Calculated properties

ZnGa4As4S (R3m), valence-band holes
functional: HSE06+SOC
Seebeck coefficient at 900 K (doping 1e+18 per cm³): 549 μV/K
Seebeck coefficient at 900 K (doping 1e+19 per cm³): 354 μV/K
Seebeck coefficient at 900 K (doping 1e+20 per cm³): 185 μV/K
Seebeck coefficient at 900 K (doping 1e+21 per cm³): 77 μV/K